DFT results

With LDA, we obtain for delta3-MoN a volume of the unit cell of 155.5 Å³, a number of atoms in the cell of 16 and a volume per atom of 9.716 Å³.
Calculations on Zn2Cd2S2SeTe [Ama2, orthorhombic] with PET-OMat-S (machine-learned potential) yield a volume of the unit cell of 840.6 Å³ and a number of atoms in the cell of 32.
With PBEsol, we obtain for BaPbTe2 [R3m, rhombohedral] a volume of the unit cell (hexagonal axes, 12 atoms) of 451.1 Å³.
Calculations on TaMoN2 [P-3m1] with PET-MAD-S 1.6 (machine-learned potential) yield a volume of the unit cell of 41.66 Å³, a number of formula units Z of 1 and a volume per atom of 10.42 Å³.
With r2SCAN, we obtain for Cs3NaAu4 [I-43m, cubic] a volume of the unit cell of 590.4 Å³ and a number of formula units Z of 2.
Calculations on Ca3BeTiN4 [Pnna, orthorhombic] with PBEsol yield a volume of the unit cell (Z = 4) of 475.6 Å³.
With PBE, we obtain for Zr6SiGeO16 [C2, monoclinic] a volume of the unit cell of 533.1 Å³ and a number of formula units Z of 2.
With PBEsol, we obtain for AlB3As4 [Cm, monoclinic] a volume of the unit cell of 251.4 Å³, a number of formula units Z of 2 and a volume per atom of 15.71 Å³.
Calculations on TaVN2 [P31m, trigonal] with PBE yield a volume of the unit cell of 126.2 Å³, a number of atoms in the cell of 12 and a volume per atom of 10.52 Å³.
With r2SCAN, we obtain for As2O5 [C2/c, monoclinic] a volume of the unit cell of 321.4 Å³ and a number of atoms in the cell of 28.
Calculations on GaSb [Immm, orthorhombic] with PBEsol yield a volume of the unit cell (Z = 2) of 90.93 Å³ and a volume per atom of 22.73 Å³.
Calculations on Dy5AuTl4 [P4/mmm] with PBEsol yield a volume of the unit cell (10 atoms) of 250.9 Å³.
With r2SCAN, we obtain for CaZn11 [I41/amd] a volume of the unit cell of 743.5 Å³ and a number of formula units Z of 4.
Calculations on B3N2As [C222, orthorhombic] with r2SCAN yield a volume of the unit cell (Z = 4) of 198.2 Å³ and a volume per atom of 8.257 Å³.
With r2SCAN, we obtain for TiFe3 [Pm-3m, cubic] a volume of the unit cell of 50.48 Å³ and a number of formula units Z of 1.
With PET-MAD-S 1.6 (machine-learned potential), we obtain for SiGe7 [P-43m] a volume of the unit cell (8 atoms) of 180.4 Å³ and a volume per atom of 22.54 Å³.
With PBEsol, we obtain for AgCuSnTe3 [P21/m, monoclinic] a volume of the unit cell of 304.0 Å³ and a number of formula units Z of 2.
With rev-vdW-DF2, we obtain for rhombohedral MnBi2Se4 a volume of the unit cell (hexagonal axes, 21 atoms) of 551.2 Å³.
With r2SCAN, we obtain for Ti4TaN4 [I4/m, tetragonal] a volume of the unit cell (Z = 2) of 191.2 Å³.
Calculations on Pd2Al [I4/mmm, tetragonal] with BLYP yield a volume of the unit cell (6 atoms) of 93.32 Å³.
Calculations on CaLa2SnN [P4/mmm, tetragonal] with TM yield a volume of the unit cell of 126.2 Å³ and a number of formula units Z of 1.
Calculations on In2SbTe5 [P1] with r2SCAN+rVV10 yield a volume of the unit cell (80 atoms) of 2801 Å³.
Calculations on Si3As4 [P-43m, cubic] with r2SCAN yield a volume of the unit cell (7 atoms) of 151.2 Å³.
Calculations on InAl3P2As2 [Amm2, orthorhombic] with PET-MAD-S 1.6 (machine-learned potential) yield a volume of the unit cell (16 atoms) of 367.4 Å³.
With EAM (force field), we obtain for AgCu2Al4 [R-3m, rhombohedral] a volume of the unit cell (hexagonal axes, 21 atoms) of 325.8 Å³ and a volume per atom of 15.52 Å³.
With r2SCAN+SOC, we obtain for Ti4Rh2Pt2Cu3AgAl4 [I-42m, tetragonal] a volume of the unit cell (Z = 2) of 460.1 Å³ and a volume per atom of 14.38 Å³.
With PBEsol, we obtain for Ta4P5 [I4/m, tetragonal] a volume of the unit cell of 296.3 Å³, a number of atoms in the cell of 18 and a volume per atom of 16.46 Å³.
With r2SCAN, we obtain for CaBi2O5 [C2/c] a volume of the unit cell of 1647 Å³ and a number of formula units Z of 12.
Calculations on NbVB6 [Cm, monoclinic] with MACE-MPA-0 (machine-learned potential) yield a volume of the unit cell of 137.2 Å³, a number of formula units Z of 2 and a volume per atom of 8.576 Å³.
With r2SCAN, we obtain for hexagonal WSi2 [P6222, hexagonal] a volume of the unit cell of 120.1 Å³ and a number of formula units Z of 3.
With MACE-MPA-0 (machine-learned potential), we obtain for RuRh2Pd [P4/mmm] a volume of the unit cell of 57.41 Å³, a number of atoms in the cell of 4 and a volume per atom of 14.35 Å³.
Calculations on HfNbGe4 [F222, orthorhombic] with PBE yield a volume of the unit cell (Z = 4) of 412.2 Å³.